{"compound": "Mg3IrCu intermetallic", "space_group": "Cmcm, no. 63", "system": "(100) slab, slab thickness = 8.9 Å", "method": "optB86b-vdW", "remark": "doubtful: it includes the strain energy of another functional's geometry", "surface energy [J/m2]": 1.23}
{"compound": "Rb3Na2CuP2 (rubidium sodium copper phosphide)", "space_group": "P63/mmc, no. 194", "method": "r2SCAN+rVV10", "electrons per atom (filled shells, Rb 4p)": 6.0, "band centre from the valence band top (filled shells, Rb 4p) [eV]": -12.23, "electrons per atom (filled shells, Cu 3d)": 9.8, "band centre from the valence band top (filled shells, Cu 3d) [eV]": -2.28, "electrons per atom (filled shells, P 3p)": 4.7, "band centre from the valence band top (filled shells, P 3p) [eV]": -1.29}
{"compound": "K2LiNbO4 (potassium lithium niobium oxide)", "space_group": "I-4, no. 82", "method": "DFT-HSE06", "calculated band gap [eV]": 6.13}
{"compound": "Mg2AlSbN4", "space_group": "Pmn21, no. 31", "method": "DFT-HSE06", "calculated band gap [eV]": 3.09}
{"compound": "AgHg2AlS4 (silver mercury aluminum sulfide)", "space_group": "I-42m, no. 121", "system": "V_Hg, defect formation energy minimized over growth conditions", "method": "r2SCAN with HSE06 band edges", "remark": "further charges may be stable", "formation energy with Fermi level at valence band top (charge +4) [eV]": 0.79, "formation energy with Fermi level at valence band top (charge +2) [eV]": 0.85, "formation energy with Fermi level at valence band top (charge 0) [eV]": 1.91, "formation energy with Fermi level at valence band top (charge -1) [eV]": 2.50, "formation energy with Fermi level at valence band top (charge -2) [eV]": 3.17}
{"compound": "LiTlTiF6 (lithium thallium titanium fluoride)", "space_group": "P312, no. 149", "system": "biaxially strained by +3% in the (0001) plane, cell otherwise fixed", "method": "HSE06+BSE", "binding energy of the lowest direct exciton [eV]": 2.516, "energy of the lowest bright exciton [eV]": 3.610, "refractive index at 589 nm with excitons": 1.741}
{"compound": "amorphous Si10.7Sn10.7In9.6Zn5.9O63.1", "method": "r2SCAN+rVV10", "remark": "a learned potential made the glass", "density [g/cm³]": 5.318, "Young's modulus [GPa]": 101.623, "mean coordination of the cations": 4.991, "mean bond length [Å]": 1.980, "formation energy [eV/atom]": -2.103}
{"compound": "LaYCo2Si4 (lanthanum yttrium cobalt silicide)", "space_group": "Amm2, no. 38", "method": "DFT-r2SCAN", "electrons per atom (filled shells, Co 3d)": 8.0, "band centre from the Fermi level (filled shells, Co 3d) [eV]": -1.65, "electrons per atom (filled shells, Si 3p)": 2.9, "band centre from the Fermi level (filled shells, Si 3p) [eV]": -3.36}
{"compound": "GaSb(110) covered by Al(111)", "method": "r2SCAN+rVV10 with HSE06 band edges", "remark": "this method failed a lab check: a barrier's change between two metals on one substrate", "electron barrier [eV]": 0.452, "hole barrier [eV]": 0.162, "lab value": "Al on GaSb: Schottky barrier for electrons = 0.6 eV (300 K, n-type; average where reported values spread)"}
{"compound": "AgAu6Sn2 intermetallic", "space_group": "C2/m, no. 12", "method": "DFT-r2SCAN", "resistivity times mean free path along worst axis [×10⁻¹⁶ Ω m²]": 19.5}
{"compound": "YRu2GeSi", "system": "slab cut parallel to the (100) plane, ca. 8 Å thick", "method": "DFT-r2SCAN", "calculated band gap [eV]": 0.00}
{"compound": "CsAuTeSe2", "space_group": "C2/c, no. 15", "method": "OFR2", "formation energy [eV/atom]": -0.52}
{"compound": "Si(110) with a MgI2(01-11) overlayer, coincidence cell 2", "method": "r2SCAN+rVV10", "work of separation [J/m²]": 0.632, "shortest distance across [Å]": 2.56, "interface dipole [eV]": -0.139}
{"compound": "2H-gallium(III) antimonide", "method": "DFT-PBEsol", "volume [Å³/atom]": 28.5}
{"compound": "strontium fluorotitanate", "space_group": "R-3m, no. 166", "system": "(11-20) slab, slab thickness = 14.3 Å", "method": "HISS", "surface ionization energy [eV]": 11.87}
{"compound": "SrNb4O11", "space_group": "P6322", "method": "DFT-r2SCAN", "largest Pockels coefficient [pm/V]": 2.67, "largest n3r [pm/V]": 35.5, "largest n3r over the permittivity along the field [pm/V]": 0.44}
{"compound": "AgV2O6 (silver vanadium oxide)", "space_group": "P-1, no. 2", "method": "r2SCAN+U", "shear modulus [GPa]": 46, "Young's modulus [GPa]": 120}
{"compound": "Ag2SnF6 (silver tin fluoride)", "space_group": "P-31m, no. 162", "method": "r2SCAN+D3(BJ)-ATM", "calculated smallest direct gap [eV]": 1.908}
{"compound": "BaPdScTe3 (barium palladium scandium telluride)", "space_group": "P21/m, no. 11", "method": "r2SCAN+rVV10", "quadrupole coupling size (Pd) [MHz]": 122, "highest NQR line (Pd) [MHz]": 32.8, "field gradient Vzz (Sc) [×10²¹ V/m²]": -0.89, "field gradient's asymmetry (Sc)": 0.81, "quadrupole coupling size (Sc) [MHz]": 4.74, "highest NQR line (Sc) [MHz]": 0.944}
{"compound": "CdMnIn2Cl6 (cadmium manganese indium chloride)", "space_group": "R-3, no. 148", "method": "r2SCAN+U+rVV10", "electrons per atom (filled shells, In 5p)": 0.7, "electrons per atom (filled shells, Cl 3p)": 5.6, "band centre from the valence band top (filled shells, Cl 3p) [eV]": -2.49}
{"compound": "CsTlAgI3", "space_group": "P21/m", "method": "r2SCAN+rVV10", "band centre from the valence band top (filled shells, Ag 4d) [eV]": -3.19, "electrons per atom (filled shells, I 5p)": 5.5, "band centre from the valence band top (filled shells, I 5p) [eV]": -1.65}
{"compound": "ordered Hf0.5Ti0.5S2", "space_group": "P2/m, no. 10", "method": "r2SCAN with spin–orbit coupling", "remark": "The undoped crystal's own electrons and holes change the coefficient by 10 μV/K or more up to 10¹⁹ per cm³ at 600 K and up to 10¹⁹ at 900 K, and the second set's often at heavier doping and lower temperature too. Those values hang on the gap, and on giving electrons and holes the same relaxation time. r2SCAN usually makes a gap too narrow. HSE06 gives these bands a gap of 1.08 eV", "undoped conductivity over relaxation time (300 K) [×10¹⁸ per Ω m s]": 0.00012, "undoped conductivity over relaxation time (600 K) [×10¹⁸ per Ω m s]": 0.071, "undoped conductivity over relaxation time (900 K) [×10¹⁸ per Ω m s]": 0.77}
{"compound": "Hf2TiN3", "space_group": "I4/mmm", "method": "DFT-r2SCAN", "formation energy [eV/atom]": -1.90}
{"compound": "Hf10C9 (hafnium carbide)", "space_group": "C2/c, no. 15", "method": "DFT-r2SCAN", "mean Bader charge (Hf) [e]": 1.92, "mean Bader charge (C) [e]": -2.13}
{"compound": "HfTiMn4", "space_group": "F-43m", "system": "no spin", "method": "DFT-r2SCAN", "formation energy [eV/atom]": 0.06}
{"compound": "C17H18OS2", "space_group": "Iba2, no. 45", "method": "r2SCAN+rVV10", "energy above hull [meV/atom]": 147, "cohesive energy [eV/atom]": 4.86, "density [g/cm³]": 1.33}
{"compound": "Sc6PS3", "space_group": "P21/m, no. 11", "method": "DFT-r2SCAN", "states at the Fermi level [per eV per atom]": 0.57}
{"compound": "KRb5Ag2Br4 (potassium rubidium silver bromide)", "space_group": "C2/m, no. 12", "system": "under uniaxial strain of -1.5% in the [100] direction", "method": "DFT-r2SCAN", "calculated band gap [eV]": 2.22}
{"compound": "ordered SnSe0.25S0.75", "space_group": "Pm, no. 6", "method": "r2SCAN+rVV10", "hole density of states mass [m_e]": 1.4, "effective density of valence states at 300 K [per cm³]": 4e+19, "distance to the next valence band [eV]": 0.25}
{"compound": "CuAsSe2", "space_group": "Pna21, no. 33", "method": "r2SCAN with spin–orbit coupling", "valence spin splitting [meV]": 17, "conduction spin splitting [meV]": 2}
{"compound": "Ag3ZnSn intermetallic", "space_group": "P21/m, no. 11", "method": "DFT-r2SCAN", "states at the Fermi level per eV per atom of its element (Ag 4d)": 0.051, "states at the Fermi level per eV per atom of its element (Zn 3d)": 0.006, "states at the Fermi level per eV per atom of its element (Sn 5s)": 0.071, "states at the Fermi level per eV per atom of its element (Sn 5p)": 0.64}
{"compound": "Eu4La4Sb3As", "space_group": "Amm2", "method": "DFT-r2SCAN", "net magnetic moment [μB/atom]": 2.53}